Simulation summary

Crystal; Space group; System; Method; Remark; Highest Γ-point phonon frequency [cm-1]
triclinic CaInGaTe2S2; P1; -; PET-MAD-S 1.6 (machine-learned potential); without LO-TO splitting; 343
monoclinic KAgZn3O4; Cm; (010) biaxial strain, ε = +2.4%; PBEsol; without LO-TO splitting; 557
tetragonal Sc2Hf2BiSb; I4mm; -; PET-OMat-S (machine-learned potential); without LO-TO splitting; 205
NbCr2InB4; Pmmm; -; PBEsol; without LO-TO splitting; 864
tetragonal Cs2CuAuC4; P4/mmm; -; BEEF-vdW; without LO-TO splitting; 1961
orthorhombic ZnCu2O3; Cmmm; -; PBEsol; without LO-TO splitting; 698
monoclinic Li3SbO4 (lithium orthoantimonate); P2/c; -; r2SCAN; without LO-TO splitting; 722
VFeP; Pnma; -; r2SCAN; without LO-TO splitting; 459
tetragonal ordered BaS0.25Se0.75; P4/mmm; -; BLYP; without LO-TO splitting; 187
monoclinic CrPSe3S; C2/m; -; r2SCAN+rVV10; without LO-TO splitting; 464
rhombohedral ordered MgSe0.5Te0.5; R-3m; -; WC; without LO-TO splitting; 310
rhombohedral Mg2CdHg4Se7; R3m; -; r2SCAN; without LO-TO splitting; 306